Computed values

formula; space group; method; mean Bader atomic volume of magnesium [Å³]; mean Bader atomic volume of copper [Å³]; mean Bader atomic volume of gold [Å³]
MgCu3Au4; Pmma, no. 51; DFT (r2SCAN); 5.2; 11.7; 20.2